{"compound": "MnPd8As2 (manganese palladium arsenide)", "space_group": "Cm, monoclinic", "method": "DFT (r2SCAN)", "magnetization M [μB/atom]": 0.00}
{"compound": "MnTiF6 (manganese titanium fluoride)", "space_group": "Fm-3m, cubic", "system": "(111)-plane biaxial strain: -1.5%, cell clamped out of plane", "method": "DFT-PBEsol", "remark": "doubtful", "electron effective mass [m0]": 2.37}